Simulation summary

cubic Fe2 O7 Y2 (Fd-3m)
functional: r2SCAN
energy of formation: -2.58 eV per atom

monoclinic ordered In0.25Al0.75N (Cm)
functional: r2SCAN
energy of formation: -1.17 eV per atom